Simulation summary

1. Li2NiZrO4 in I-4m2, #119: r²SCAN+U conventional cell volume 153.9 Å³, number of formula units Z 2
2. Al2CS in I-42d: WC conventional cell volume 243.7 Å³, number of formula units Z 4